* La12Ga5Al (Immm): r2SCAN states at the Fermi level per eV per atom of its element (La 5d) 0.89, states at the Fermi level per eV per atom of its element (La 4f) 0.085, states at the Fermi level per eV per atom of its element (Ga 4s) 0.017, states at the Fermi level per eV per atom of its element (Ga 4p) 0.44, states at the Fermi level per eV per atom of its element (Al 3p) 0.46
* AlSb(110) on K$_2$Se$_3$(100): r²SCAN+rVV10 work of separation 0.71 J/m², shortest distance across 2.45 Å, interface dipole 0.71 eV
* Ca$_3$ZnON$_2$ (P4/mmm): r2SCAN rms displacement at 298 K (N, c) 0.080 Å, rms displacement at 298 K (N, perpendicular to c) 0.083 Å
* CrMn2Fe (Fm-3m): r2SCAN magnetic moment 1.00 μB/atom